[r²SCAN with HSE06 band edges] Na4MgTeO6 (space group C2), Sb_Te (remark: further charges may be stable): emission FWHM at 300 K for electron capture in charge state 0 = 0.76 eV